formula	space group	method	isotropic Eliashberg T_c [K]
tetragonal B2Ir2Zn	I4/mmm, No. 139	isotropic Eliashberg theory in PBEsol	0.0